tetragonal Ba2Ag2TeSF2 in P4mm by r2SCAN shifted to the HSE06 gap -> ordinary refractive index at 589 nm 2.53, nc(589 nm) 2.44
triclinic WSe6ICl6 in P-1 by r2SCAN+U+rVV10 shifted to the HSE06 gap -> real part of the refractive index at 589 nm with the electric field 30° off the a axis 2.52, principal index of refraction at λ = 589 nm with vibration direction 25° from c 2.66, refractive index at 589 nm in a direction 43° from the b axis 3.38
Sc2(SO4)3 in R-3c by r2SCAN shifted to the HSE06 gap -> ordinary refractive index at 589 nm 1.61, nc(589 nm) 1.60
Rb2AgVSe4 in Fddd by r2SCAN+rVV10 shifted to the HSE06 gap -> refractive index at 589 nm for light polarized along a 2.94, refractive index nb at 589 nm 2.92, nc(589 nm) 2.74
monoclinic Bi2ScS4Br in C2/m by r2SCAN+rVV10 shifted to the HSE06 gap -> principal index of refraction at λ = 589 nm with vibration direction 12° from c 3.11, real part of the refractive index at 589 nm with the electric field 38° off the a axis 3.33, refractive index nb at 589 nm 3.35
LiSbAt4 in C2/m by r2SCAN shifted to the HSE06 gap + SOC -> refractive index nb at 589 nm 3.13, real part of the refractive index at 589 nm with the electric field 14° off the a axis 3.72, principal index of refraction at λ = 589 nm with vibration direction 14° from c 4.09
monoclinic C17H19ClN2O3 in C2 by r2SCAN+rVV10 shifted to the HSE06 gap -> real part of the refractive index at 589 nm with the electric field 40° off the a axis 1.56, refractive index nb at 589 nm 1.89, principal index of refraction at λ = 589 nm with vibration direction 38° from c 2.18
Cs2NaMnO4 in P21/m by r2SCAN+U shifted to the HSE06 gap -> refractive index nb at 589 nm 1.84, real part of the refractive index at 589 nm with the electric field 10° off the a axis 1.85, principal index of refraction at λ = 589 nm with vibration direction 13° from c 1.88
CsS2 in I-42d by r2SCAN+rVV10 shifted to the HSE06 gap -> ordinary refractive index at 589 nm 2.07, nc(589 nm) 1.84
CuSbF5 in C2/c by r2SCAN+rVV10 shifted to the HSE06 gap -> refractive index nb at 589 nm 1.56, real part of the refractive index at 589 nm with the electric field 3° off the a axis 1.64, refractive index at 589 nm for light polarized nearly perpendicular to the ab plane 1.71
tetragonal Cs2CdI2Cl2 in I4/mmm by r2SCAN+rVV10 shifted to the HSE06 gap -> ordinary refractive index at 589 nm 1.86, nc(589 nm) 1.96
MnAl2H5 in I4mm by r2SCAN shifted to the HSE06 gap -> ordinary refractive index at 589 nm 3.32, nc(589 nm) 3.48
NiNp3O10 in P-1 by r2SCAN shifted to the HSE06 gap -> real part of the refractive index at 589 nm with the electric field 49° off the a axis 2.28, real part of the refractive index at 589 nm with the electric field 42° off the a axis 2.31, principal index of refraction at λ = 589 nm with vibration direction 35° from c 2.59
monoclinic BaYBSe4 in P21/m by r2SCAN+rVV10 shifted to the HSE06 gap -> principal index of refraction at λ = 589 nm with vibration direction 53° from c 2.62, refractive index nb at 589 nm 2.66, real part of the refractive index at 589 nm with the electric field 34° off the a axis 2.71
orthorhombic Tl2BiF5 in Immm by r2SCAN shifted to the HSE06 gap -> refractive index at 589 nm for light polarized along a 1.83, refractive index nb at 589 nm 1.81, nc(589 nm) 1.89
monoclinic Ca2PdNbO6 in P21/m by r2SCAN shifted to the HSE06 gap -> principal index of refraction at λ = 589 nm with vibration direction 45° from c 2.92, refractive index nb at 589 nm 3.02, real part of the refractive index at 589 nm with the electric field 42° off the a axis 4.98
NdSeF in P4/nmm by r2SCAN shifted to the HSE06 gap -> ordinary refractive index at 589 nm 2.78, nc(589 nm) 2.44
orthorhombic BaAg2SiTe2Se2 in Fmm2 by r2SCAN+rVV10 shifted to the HSE06 gap -> refractive index at 589 nm for light polarized along a 3.06, refractive index nb at 589 nm 3.23, nc(589 nm) 2.84
NiV2O6·4H2O in C2/c by r2SCAN+U shifted to the HSE06 gap -> real part of the refractive index at 589 nm with the electric field 29° off the a axis 1.85, principal index of refraction at λ = 589 nm with vibration direction 51° from c 1.93, refractive index nb at 589 nm 1.96
orthorhombic RuSeS in Fdd2 by r2SCAN shifted to the HSE06 gap -> refractive index at 589 nm for light polarized along a 5.16, refractive index nb at 589 nm 4.55, nc(589 nm) 4.35
CaLa2NbO6 in R-3 by r2SCAN shifted to the HSE06 gap -> ordinary refractive index at 589 nm 2.80, nc(589 nm) 3.12
rhombohedral KEuBr3 in R-3 by r2SCAN+rVV10 shifted to the HSE06 gap -> ordinary refractive index at 589 nm 1.69, nc(589 nm) 1.67
monoclinic C7H4ClFO in P21/c by r2SCAN+rVV10 shifted to the HSE06 gap -> principal index of refraction at λ = 589 nm with vibration direction 31° from c 1.51, real part of the refractive index at 589 nm with the electric field 36° off the a axis 1.99, refractive index nb at 589 nm 2.05
monoclinic Ag2CuCoO4 in P2/m by r2SCAN+U shifted to the HSE06 gap -> refractive index n for 589 nm light polarised normal to (001) 3.22, refractive index nb at 589 nm 3.45, refractive index at 589 nm for light polarized along a 3.76
monoclinic NaTl2In3Br6 in C2/m by r2SCAN+rVV10 shifted to the HSE06 gap -> principal index of refraction at λ = 589 nm with vibration direction 33° from c 2.43, refractive index nb at 589 nm 2.46, real part of the refractive index at 589 nm with the electric field 16° off the a axis 2.47
orthorhombic SrSmCuSe3 in Cmcm by r2SCAN+rVV10 shifted to the HSE06 gap -> refractive index at 589 nm for light polarized along a 2.88, refractive index nb at 589 nm 2.78, nc(589 nm) 2.85
BaTeSe3 in Pnma by r2SCAN+rVV10 shifted to the HSE06 gap -> refractive index at 589 nm for light polarized along a 3.26, refractive index nb at 589 nm 3.76, nc(589 nm) 3.56
Cs3Ca2I2Cl5 in I4/mmm by r2SCAN shifted to the HSE06 gap + SOC -> ordinary refractive index at 589 nm 1.74, nc(589 nm) 1.76
monoclinic SrNbF7 in P21/m by r2SCAN shifted to the HSE06 gap -> refractive index nb at 589 nm 1.60, real part of the refractive index at 589 nm with the electric field 4° off the a axis 1.60, refractive index at 589 nm for light polarized nearly perpendicular to the ab plane 1.62
trigonal Rb3NdV2O8 in P-3m1 by r2SCAN shifted to the HSE06 gap -> ordinary refractive index at 589 nm 1.84, nc(589 nm) 1.89
K2PbI4 in Cmmm by r2SCAN shifted to the HSE06 gap + SOC -> refractive index at 589 nm for light polarized along a 2.08, refractive index nb at 589 nm 2.12, nc(589 nm) 2.19
orthorhombic AgPtPS2 in Cmc21 by r2SCAN shifted to the HSE06 gap -> refractive index at 589 nm for light polarized along a 3.79, refractive index nb at 589 nm 4.32, nc(589 nm) 3.60